Ru-Rh-Al compound RuRh2Al8 (Immm) by DFT-r2SCAN → electronic density of states at the Fermi level N(E_F) 0.27 per eV per atom
Cr-Fe-Pd compound CrFePd14 (P4/mmm) by DFT-r2SCAN → volume per atom 14.8 Å³ per atom